Al1 Ge1 Li1 S4 (I-4, #82) by r2SCAN+rVV10 -> magnetic moment per formula unit 0.00 μB
K1 O6 Os1 W1 (P312, #149) by r2SCAN meta-GGA (remark: doubtful: two programs disagree under PBEsol; another spin order may be lower) -> total spin moment 3.00 μB/formula unit